Simulation summary

* Cs2MgZn2S4 (C2/m): r²SCAN+rVV10 volume of the conventional unit cell 441.9 Å³, number of atoms in the cell 18
* wurtz-stannite MgCu2SiS4: r2SCAN volume of the conventional unit cell 297.2 Å³, number of formula units Z 2
* K2Hf3Pd9As3P4 (Pm): r²SCAN+rVV10 volume of the conventional unit cell (Z = 1) 354.9 Å³, volume per atom 16.90 Å³
* Hf4Pt4ZnCd3 (P-1): PET-OMat-S (machine-learned potential) volume of the conventional unit cell 223.7 Å³, number of formula units Z 1, volume per atom 18.64 Å³
* BiMn4O3(SeO3)3 (P1, no. 1): r²SCAN+U volume of the conventional unit cell (20 atoms) 249.2 Å³
* Mo2S3Se (P-3m1): PBE+D3(BJ) volume of the conventional unit cell 214.1 Å³, number of formula units Z 2, volume per atom 17.84 Å³
* Cs3OI (Pm-3m): WC volume of the conventional unit cell (Z = 1) 196.2 Å³
* tantalum vanadium carbide (TaVC2) (P-6m2, no. 187): PBEsol volume of the conventional unit cell (Z = 1) 46.94 Å³
* Au2InGaSe2Te2 (C2, no. 5): r2SCAN volume of the conventional unit cell 464.5 Å³, number of formula units Z 2
* niobium aluminum carbide (Nb4AlC2) (R-3m, no. 166): PBEsol volume of the conventional unit cell (hexagonal axes, Z = 3) 298.9 Å³, volume per atom 14.24 Å³
* SnSiO4 (P2, no. 3): MACE-MPA-0+D3(BJ) (machine-learned potential) volume of the conventional unit cell 251.7 Å³, number of formula units Z 3
* titanium molybdenum nitride (TiMoN) (I-4m2, no. 119): PBEsol volume of the conventional unit cell (12 atoms) 140.4 Å³, volume per atom 11.70 Å³
* lanthanum lead vanadium oxide (La3PbVO8) (Cmcm, no. 63): PBE+U volume of the conventional unit cell 855.4 Å³, number of atoms in the cell 52
* lanthanum hafnium selenide (La2HfSe5) (Pnma, no. 62): r²SCANh volume of the conventional unit cell (32 atoms) 798.7 Å³
* GaAlB2N4 (P3m1): PBEsol volume of the conventional unit cell (8 atoms) 67.10 Å³, volume per atom 8.387 Å³
* TiN (P63/mmc): PBEsol volume of the conventional unit cell (Z = 4) 76.79 Å³, volume per atom 9.599 Å³
* sodium fluoride (NaF2) (C2/m, no. 12): r²SCAN+rVV10 volume of the conventional unit cell 465.5 Å³, number of formula units Z 12
* Fr2MoCuI6 (Fm-3m): PBEsol (remark: not the ground state) volume of the conventional unit cell (Z = 4) 1432 Å³
* SnGe5Se5Te (P3m1, no. 156): HSE06 volume of the conventional unit cell 296.6 Å³, number of atoms in the cell 12, volume per atom 24.72 Å³
* indium gallium antimonide (InGaSb4) (F222, no. 22): r²SCAN+rVV10 volume of the conventional unit cell 748.1 Å³, number of formula units Z 4, volume per atom 31.17 Å³
* palladium beryllium silicide (Pd4Be3Si) (Im-3m, no. 229): r2SCAN volume of the conventional unit cell (16 atoms) 189.8 Å³
* ScSeBr (P3m1, no. 156): r²SCAN+rVV10 volume of the conventional unit cell (3 atoms) 79.77 Å³
* CaBiO2I (I4mm, no. 107): r²SCAN+D4 volume of the conventional unit cell 212.2 Å³, number of atoms in the cell 10, volume per atom 21.22 Å³
* Hg2Cd2SeTe3 (Amm2): PET-OMat-S (machine-learned potential) volume of the conventional unit cell (16 atoms) 561.2 Å³
* beryllium cadmium oxide (BeCd3O4) (Cm, no. 8): LDA volume of the conventional unit cell 205.5 Å³, number of atoms in the cell 16
* stannite Ag2ZnSiS4: PBEsol volume of the conventional unit cell 322.7 Å³, number of formula units Z 2
* Ca2Ge7O16 (P-4b2): r2SCAN volume of the conventional unit cell 601.5 Å³, number of formula units Z 2, volume per atom 12.03 Å³
* Mg3Pd2CuGa3 intermetallic (P-62m, no. 189): PET-OMat-S (machine-learned potential) volume of the conventional unit cell 147.7 Å³, number of atoms in the cell 9, volume per atom 16.41 Å³
* Li2NbOsO6 (R3): LDA volume of the conventional unit cell (hexagonal axes) 301.5 Å³, number of atoms in the cell 30, volume per atom 10.05 Å³
* platinum nickel iridium silicide (Pt6NiIrSi8) (Cm, no. 8): PET-OMat-S (machine-learned potential) volume of the conventional unit cell (Z = 2) 474.2 Å³, volume per atom 14.82 Å³
* RuPtCuAl3 (Pmm2): PET-OMat-S (machine-learned potential) volume of the conventional unit cell 99.87 Å³, number of atoms in the cell 6, volume per atom 16.64 Å³
* Cr5GeB2 (I4/mcm, no. 140): PBEsol volume of the conventional unit cell (32 atoms) 323.8 Å³, volume per atom 10.12 Å³